Simulation summary

1. Sc6PTe3Se2 in C2/m, Mo substituting for Sc (site 2 of 2), 1 in 18: DFT (r2SCAN) (remark: doubtful: the result may have an error that comes from the set-up or the analysis) doped-site bond distance d_avg, averaged over the 6 nearest neighbours 2.772 Å